Simulation summary

## AgMgSb [F4̄3m]
r2SCAN+rVV10 results
total magnetic moment: 0.00 μB per formula unit